Computed values

## BaSrHf2O6 (P4/mmm)
PET-OMat-S (machine-learned potential) results
volume of the unit cell (10 atoms): 144.9 Å³

## InGaSb2 (P3m1)
PBEsol results
conventional cell volume: 125.5 Å³
number of formula units Z: 1
volume per atom: 31.37 Å³

## Pt8Ni (I4/mmm)
PBEsol results
unit cell volume: 262.7 Å³
number of formula units Z: 2

## Co2TaAl (Fm-3m)
r2SCAN results
unit cell volume: 207.7 Å³
number of atoms in the cell: 16

## SrCaMn2Bi4 (P4mm)
PBE results
remark: not the ground state
cell volume V: 230.7 Å³
number of atoms in the cell: 8

## HgMg3STe3 (Amm2)
vdW-DF2 results
unit-cell volume (16 atoms): 543.9 Å³
volume per atom: 33.99 Å³

## WSiC2 (P6_3mc)
PET-MAD-S 1.6 (machine-learned potential) results
unit cell volume (8 atoms): 91.38 Å³

## InAl4P5 (I-4)
PBEsol results
cell volume V: 426.2 Å³
number of formula units Z: 2
volume per atom: 21.31 Å³

## NbW3 (Cmmm)
SevenNet-l3i5 (machine-learned potential) results
volume of the conventional unit cell (Z = 2): 133.2 Å³
volume per atom: 16.65 Å³

## kosmochlor (NaCrSi2O6)
r²SCANh results
volume of the conventional unit cell: 417.2 Å³
number of formula units Z: 4

## RhNiAl2 (P4/mmm)
PBEsol results
cell volume V (4 atoms): 49.89 Å³

## GeW2O6 (P42/mnm)
r2SCAN results
volume of the unit cell: 189.4 Å³
number of atoms in the cell: 18

## RbLa3Te4 (P6_3/mmc)
r²SCAN+rVV10 results
volume of the conventional unit cell (Z = 2): 590.4 Å³

## CaAlSi (P63/mmc)
r2SCAN results
unit cell volume (Z = 2): 134.0 Å³

## RhMn3Ag2 (Pm)
PET-OMat-S (machine-learned potential) results
remark: doubtful
unit-cell volume (6 atoms): 94.67 Å³

## AlGaTe2 (P4/mmm)
HISS results
volume of the unit cell: 98.40 Å³
number of formula units Z: 1
volume per atom: 24.60 Å³

## ordered Ta0.5Nb0.5Mo (Fm-3m)
rSCAN results
unit cell volume: 265.8 Å³
number of atoms in the cell: 16
volume per atom: 16.61 Å³

## Co4Hf4Si7 (I4/mmm)
r2SCAN results
unit cell volume: 815.1 Å³
number of formula units Z: 4

## LaPtAl4 (Cmcm)
r²SCAN+rVV10 results
cell volume (24 atoms): 465.8 Å³

## Ti2CuIn (P4/mmm)
r2SCAN results
volume of the unit cell (Z = 1): 66.96 Å³

## sodium thioarsenate (I-43m)
r²SCAN+D3(BJ) results
cell volume V: 337.9 Å³
number of atoms in the cell: 16

## tetragonal scheelite BVO
AM05 results
unit cell volume (24 atoms): 303.8 Å³

## HfNbC2 (P4/mmm)
r2SCAN results
unit-cell volume: 47.28 Å³
number of formula units Z: 1
volume per atom: 11.82 Å³

## NiSn2 (Fm-3m)
r2SCAN results
unit-cell volume: 240.8 Å³
number of atoms in the cell: 12
volume per atom: 20.07 Å³